Calculated properties

At the r2SCAN+rVV10 level, amorphous Al53B47 oxynitride with 15% N (remark: a learned potential made the glass) shows a mass density ρ_m of 2.614 g/cc, an elastic modulus (E) of 109.674 GPa, a mean cationic coordination number ⟨CN⟩ of 3.802, a mean bond distance of 1.663 angstrom and a formation energy of -2.589 eV/atom.
According to r2SCAN+rVV10, C2/m Nb2Se(001) on Pnma Zr3N4(101) has a minimum distance across the interface d_min of 2.01 angstrom and an interfacial dipole of 0.32 eV.
At the SevenNet-0 (machine-learned potential) level, Pd₉InSb₂ (palladium indium antimonide) (#164) (+2.25% shear, axes [0001] and [1-100]) shows an elastic strain energy of 0.736 meV per atom and a shear stress of 0.624 GPa.
According to DFT-r2SCAN, La₃IrIn₃Si₂ (lanthanum iridium indium silicide) (#189) has an electric field gradient V_zz at La of -3.08 ×10²¹ V/m², an unsigned quadrupole coupling constant (QCC) of La of 15.3 MHz, a highest zero-field quadrupole resonance frequency of the La nuclei of 3.13 MHz, an electric field gradient V_zz at In of -15.5 ×10²¹ V/m² and an EFG asymmetry (In) of 0.26.